tetragonal Pd5Zn4In [No. 123] by r2SCAN → width of hyperbolic range 0.00 eV, mean interband ε2 from 800 to 2500 nm 23
hexagonal YAgZn4 [No. 191] by r2SCAN → width of hyperbolic range 0.00 eV, mean interband ε2 from 800 to 2500 nm 42